At the r2SCAN+rVV10 level, LiTlDyCl$_5$ [C2/c] shows a Li–Cl nearest-neighbor distance of 2.34 Å, a Dy–Cl nearest-neighbor distance of 2.62 Å and a Tl–Cl nearest-neighbor distance of 3.13 Å.
According to r2SCAN meta-GGA, Gd$_5$As$_2$O$_{10}$I [C2/m] has an As–O nearest-neighbor distance of 1.74 Å, a Gd–O nearest-neighbor distance of 2.24 Å and an O–I nearest-neighbor distance of 3.19 Å.
At the r2SCAN meta-GGA level, CaYb(CN2)Br2 [Cm] shows a C–N nearest-neighbor distance of 1.23 Å, a Ca–N nearest-neighbor distance of 2.47 Å, an Yb–N nearest-neighbor distance of 2.47 Å, a Ca–Br nearest-neighbor distance of 2.98 Å and an Yb–Br nearest-neighbor distance of 2.98 Å.
According to r2SCAN meta-GGA, YIn(BO3)2 [R-3] has a B–O nearest-neighbor distance of 1.38 Å, an In–O nearest-neighbor distance of 2.17 Å and an Y–O nearest-neighbor distance of 2.28 Å.